Simulation summary

r2SCAN meta-GGA run on LuSn2 [Cmcm] finished: reflectivity for light of wavelength 450 nm = 54 %, reflectivity for light of wavelength 550 nm = 57 %, reflectivity for light of wavelength 633 nm = 59 %, reflectivity for light of wavelength 650 nm = 60 %
r2SCAN meta-GGA run on YbZrAs2 [R-3m] finished: reflectivity for light of wavelength 450 nm = 36 %, reflectivity for light of wavelength 550 nm = 41 %, reflectivity for light of wavelength 633 nm = 40 %, reflectivity for light of wavelength 650 nm = 40 %
r2SCAN meta-GGA run on La4Ir2Pt [I-42d, #122] finished: reflectivity for light of wavelength 450 nm = 50 %, reflectivity for light of wavelength 550 nm = 42 %, reflectivity for light of wavelength 633 nm = 46 %, reflectivity for light of wavelength 650 nm = 50 %
r2SCAN meta-GGA run on Ni2Ge [P-1, #2] finished: reflectivity for light of wavelength 450 nm = 45 %, reflectivity for light of wavelength 550 nm = 51 %, reflectivity for light of wavelength 633 nm = 55 %, reflectivity for light of wavelength 650 nm = 56 %
r2SCAN meta-GGA run on Pt3Ag2 [P-3m1, #164] finished: reflectivity for light of wavelength 450 nm = 56 %, reflectivity for light of wavelength 550 nm = 64 %, reflectivity for light of wavelength 633 nm = 69 %, reflectivity for light of wavelength 650 nm = 70 %
r2SCAN meta-GGA run on ordered Hf0.25Ti0.75P [P3m1, #156] finished: reflectivity for light of wavelength 450 nm = 45 %, reflectivity for light of wavelength 550 nm = 47 %, reflectivity for light of wavelength 633 nm = 53 %, reflectivity for light of wavelength 650 nm = 54 %
r2SCAN meta-GGA run on AgZn4Al [C2/c, #15] finished: reflectivity for light of wavelength 450 nm = 79 %, reflectivity for light of wavelength 550 nm = 75 %, reflectivity for light of wavelength 633 nm = 73 %, reflectivity for light of wavelength 650 nm = 73 %
r2SCAN meta-GGA run on Mg2Ir2In [P4/mbm, #127] finished: reflectivity for light of wavelength 450 nm = 46 %, reflectivity for light of wavelength 550 nm = 55 %, reflectivity for light of wavelength 633 nm = 60 %, reflectivity for light of wavelength 650 nm = 59 %